Simulation summary

Within r2SCAN+rVV10, Sn2S3 (P21/m) (T/K = 600) is found to have a κL of 1.2 W/mK, an isotopically pure κph of 1.2 W/mK, a κph with boundary scattering for 100 nm grains of 1.0 W/mK, a lattice thermal diffusivity αL of 0.72 mm²/s, an isochoric volumetric heat capacity of 1.68 MJ/(m³ K) and a specific-heat-weighted anharmonic phonon linewidth in percent of frequency of 7.1.